Simulation summary

Ba₆Au₅As (Immm) by r2SCAN -> volume-normalised absorption cross-section of a small spherical particle in water over 400–700 nm 27 μm²/μm³, volume-normalised absorption cross-section of a small spherical particle in water over 700–1350 nm 11 μm²/μm³
BaY₂Si₂O₇F₂ (P1̄) by r2SCAN -> bulk modulus B 94 GPa
Pb₂SSe (I4₁/amd), at 2 GPa by SevenNet-l3i5 (machine-learned potential) -> lowest optical phonon frequency at Γ (imaginary shown as negative) 26.18 cm-1
Ho₂Cu₂O₂SeS (P4mm) by HSE06 (remark: 4f levels left out) -> theoretical band gap 2.49 eV
ZrPd₄Sn (Cmmm) by HSE06 -> theoretical band gap 0.00 eV
P-3m1 PtS2(0001) on P21/c SrBiO3(011) by r2SCAN+rVV10 with HSE06 band edges -> barrier height for holes going from PtS₂ to SrBiO₃ -0.52 eV, barrier height for electrons going from SrBiO₃ to PtS₂ -0.41 eV
Sr3AgO4 (P4/mmm) by r2SCAN (remark: metallic, and in good metals electrons carry most of the heat) -> Pugh ratio (K/G) 1.84, longitudinal sound velocity 5.40 km/s, shear sound velocity 3.03 km/s, vm 3.37 km/s, T_Debye 397 K, minimum lattice thermal conductivity 1.0 W/m·K
Pm-3m Sr3SnO(110) on P-6m2 TaN(11-20) by r2SCAN+rVV10 -> work per unit area to separate the interface into two free surfaces 1.68 J m-2, shortest nearest-neighbor distance across the interface 2.45 Å, contact potential difference (CPD) -2.79 eV
Ge₃SeS₂ (P2₁/m), sulfur-on-germanium antisite (S_{Ge}), site 2e at 0.34 0.25 0.83 by HSE06 (remark: further charges may be stable) -> trap level Et − Ev (0/2-) 0.23 eV, trap depth Ec − Et (0/2-) 0.67 eV
indium(II) oxide (Pnnm) by r2SCAN -> G 18 GPa, Young's modulus (Y) 40 GPa
RhIrPt₆ (P4/mmm) by r2SCAN -> closest Ir–Pt contact distance 2.76 Å, Pt–Pt nearest-neighbor distance 2.76 Å, closest Rh–Pt contact distance 2.76 Å
RbBiS2 (R-3m), at 300 K by r2SCAN+rVV10 -> lattice thermal conductivity along the a axis within a single 100 nm grain 1.5 W/m·K, lattice contribution to the thermal conductivity along b within one grain of size 100 nm 1.5 W/m·K, c-axis lattice thermal conductivity of a single 100 nm grain 1.0 W/m·K
Au₃Bi (I4/mmm) by r2SCAN -> ρ_calc 16.24 g cm⁻³, mean NN distance 3.062 Å, lattice parameter a 4.331 Å, lattice parameter c 8.723 Å, mean bond length between the Bi site and its 12 nearest neighbours 3.070 Å
LaMg₂Pt (Cmcm) by r2SCAN -> closest Mg–Pt contact distance 2.79 Å, closest La–Pt contact distance 2.99 Å
YScO₂(O₂) (Cm), at 600 K by r2SCAN -> 3rd-order/2nd-order force ratio in percent for thermal displacements with classical statistics 24, 100 × τ_4ph⁻¹/τ_total⁻¹ for heat-carrying modes 7, percentage contribution of tunneling to thermal conductivity 8
HT-TiPtGe (Pnma), (001) surface, 3.7 Å film by r2SCAN -> work function φ 4.01 eV
W₃GaC₂ (P6₃/mmc) by OFR2 -> near-Fermi-level density of states (DOS, window half-width ≈ 0.4 eV) 0.612 states/eV per atom
Pb₆GeSi₅ (P3m1), on the lattice of Sn6GeSi5 by LDA -> near-Fermi-level density of states (DOS, window half-width ≈ 0.4 eV) 0.245 states/eV per atom
tripotassium arsenide (P6₃/mmc) by r2SCAN and r2SCAN+rVV10 -> largest ωLO among the polar modes 159 cm-1
BaAu₂SnSe₄ (I222) by r2SCAN+rVV10 -> G 10.9 GPa, Young's modulus (Y) 29.4 GPa, Poisson coefficient 0.35, ρ_calc 6.96 g cm⁻³, modulus of hydrostatic compression 31.1 GPa, universal anisotropy index A^U 1.5
Sr₁₅SnW₈O₄₀ (P1) by r2SCANh -> theoretical band gap 3.45 eV
Os on 4H-SiC(000-1) by r2SCAN with HSE06 band edges (remark: this method failed its lab check) -> Schottky barrier height for electrons 1.08 eV, Schottky barrier height for holes 2.05 eV
Sr₃Ga₂Si₂ (Immm) by r2SCAN -> Ga–Ga nearest-neighbor distance 2.45 Å, closest Ga–Si contact distance 2.49 Å, closest Sr–Ga contact distance 3.28 Å
Y₃ScS₆ (R3̄) by r2SCAN -> cell volume per atom 24.6 Å3/atom
Cd₂ZnBe₇Te₁₀ (Pmm2), temperature: 300 by r2SCAN+rVV10 -> largest eigenvalue of κ_lat (r2SCAN, phonon BTE, T = 300 K) 11.60 W/m·K, isotope-pure κph at room temperature, averaged over directions (BTE, r2SCAN) 9.72 W/m·K, τ_4ph⁻¹/τ_tot⁻¹ for heat-carrying modes (r2SCAN-BTE, T = 300 K) 12.0 %, phonon mean free path at 50% cumulative lattice thermal conductivity at room temperature (BTE, r2SCAN) 48.0 nm, κph,a (300 K, r2SCAN BTE) 11.09 W/m·K, lattice contribution to the thermal conductivity along b at room temperature (Boltzmann transport, r2SCAN meta-GGA) 11.60 W/m·K
SnTeSe₄ (P2/m), at 300 K by r2SCAN+rVV10 -> lattice thermal conductivity along the a axis within a single 100 nm grain 3.2 W/m·K, lattice contribution to the thermal conductivity along b within one grain of size 100 nm 3.9 W/m·K, c-axis lattice thermal conductivity of a single 100 nm grain 0.89 W/m·K
Mg₆AgIn₃ (P2₁/m) by r2SCAN -> N(EF) 0.36 per eV per atom
(0001)-oriented NiPdP surface (P6̄2m), top layer Ni₃P₂, then Pd₃P by r2SCAN -> work function φ 5.30 eV
trigonal Si₃N₄(101̄0) on top of trigonal BaMg₂P₂(0001) by r2SCAN+rVV10 -> work per unit area to separate the interface into two free surfaces 1.99 J m-2, shortest nearest-neighbor distance across the interface 2.01 Å, interfacial dipole energy 1.17 eV
ZrCoNiSi₂ (I4̄m2) by r2SCAN -> magnetic moment 0.26 μB/atom
Nd₃FeGaSe₇ (P6₃) by r2SCAN -> electric field gradient Vzz at Fe 15.7 ×10²¹ V/m², EFG asymmetry parameter η at the Fe site 0.09, electric field gradient Vzz at Ga 0.62 ×10²¹ V/m², EFG asymmetry parameter η at the Ga site 0.16, size of the Ga NMR quadrupolar coupling CQ 2.55 MHz, highest-frequency Ga NQR line 1.28 MHz
CaZnPBr (R3̄m) by r2SCAN+rVV10 -> energy above the hull (EAH) 13 meV/atom, cohesive energy per atom 3.61 eV/atom, ρ_calc 3.84 g cm⁻³